First-principles data

B$_{2}$BaBe$_{2}$F$_{2}$MgO$_{6}$ (No. 165) by r²SCAN → hole mass (in the ab plane) 2.7 m_e, hole mass (along c) 8.5 m_e
ZnIn2SnN4 (Pmn21) by r²SCAN → shear modulus 62 GPa, Young's modulus 163 GPa
Au$_{6}$HfZn (No. 12) by r²SCAN → absorption of a small sphere in water (400 to 700 nm) 15 μm²/μm³, absorption of a small sphere in water (700 to 1350 nm) 3.9 μm²/μm³
La$_{4}$Pt$_{3}$Zn (No. 25) by v2-sregTM → density of states within about 0.2 eV of the Fermi level 0.825 states/eV per atom
Zn4Se3S (P-43m), F on Se's site, in the growth that favours it most by r2SCAN with HSE06 band edges → formation energy with Fermi level in mid gap 1.04 eV
BaCdO$_{2}$ (No. 152) by SCAN+rVV10 → mean electron mass 0.42 m_e
InN$_{2}$SiTi$_{4}$ (No. 187) by r²SCAN → mean Bader basin volume (Ti) 9.8 Å³, mean Bader basin volume (In) 24.1 Å³, mean Bader basin volume (Si) 20.2 Å³, mean Bader basin volume (N) 11.5 Å³
BaF$_{6}$Fr$_{2}$Sr (No. 225), (111) in-plane biaxial strain of +2% by GGA-PBEsol (remark: without LO-TO splitting) → top optical phonon 416 cm-1
C$_{17}$H$_{10}$F$_{5}$FeNO (No. 4) by r2SCAN+rVV10 → nearest neighbours (Fe–C) 2.00 Å
interface between Pt$_{3}$Co and a-ZrO$_{2}$ by r2SCAN with HSE06 band edges (remark: a learned potential made the glass; doubtful) → hole barrier 2.963 eV
vacancy-ordered double perovskite Cl$_{6}$Cs$_{2}$Sn by r2SCAN+rVV10 and r2SCAN → strongest infrared line 301 cm-1, strongest infrared line's intensity 543 km/mol, total infrared intensity 921 km/mol, highest polar longitudinal frequency 322 cm-1
Mg2AgGa (P4/mmm) by r²SCAN → interband ε2 (0.5 eV) 64, interband ε2 (0.75 eV) 81, interband ε2 (1 eV) 44, interband ε2 (1.25 eV) 22, interband ε2 (1.5 eV) 20, interband ε2 (2 eV) 10
Al$_{4}$FeSc (No. 51) by r²SCAN → field gradient Vzz (Sc) 3.00 ×10²¹ V/m², field gradient's asymmetry (Sc) 0.85, quadrupole coupling size (Sc) 16.0 MHz, highest NQR line (Sc) 3.16 MHz, field gradient Vzz (Fe) 0.22 ×10²¹ V/m², field gradient's asymmetry (Fe) 0.76
KZnP (P-6m2) by GGA-PBEsol → energy of formation -0.45 eV/atom
Rb3Ce2ScS6 (C2/m) by r2SCAN+rVV10 → energy above hull 22 meV/atom, cohesive energy 4.89 eV/atom, density 3.86 g/cm³
BCCo$_{2}$ (No. 187) by SevenNet-l3i5 (machine-learned potential) → volume 8.0 Å³/atom
Cs$_{2}$PbSe$_{4}$Zn$_{2}$ (No. 12) by r²SCAN → transverse speed of sound in a polycrystal 1.700 km/s, elastic Debye temperature 178.9 K
MoPt$_{4}$Ti$_{5}$ (No. 123) by r²SCAN → log moment slope with log volume 2.53, hydrostatic bulk modulus 196 GPa
Br$_{4}$In$_{2}$NaRb (No. 10) by GGA-PBEsol → energy of formation -1.19 eV/atom
CaF$_{4}$Mn (No. 140) by r2SCAN+U and HSE06 (remark: has imaginary modes) → electronic permittivity 2.25, refractive index 1.50, birefringence 0.000, reflectance below the gap 0.040, electronic polarisability 5.36 Å³ per formula unit, highest polar longitudinal frequency 486 cm-1
AlPS$_{2}$ (No. 13) by PET-OMAD-S (machine-learned potential) → volume 18.2 Å³/atom
Lu$_{2}$Mo$_{3}$O$_{12}$ (No. 60), Mg$_\text{Lu}$ center by r2SCAN with HSE06 band edges → transition level above valence band (0/-1) 1.49 eV, transition level below conduction band (0/-1) 4.00 eV
Zr3Ag2PdAl3 (P-62m) by DFT-LDA → computed band gap 0.00 eV
CsZnI3 (Cmc21) by PET-MAD-S 1.6 (machine-learned potential) (remark: without LO-TO splitting) → top optical phonon 200 cm-1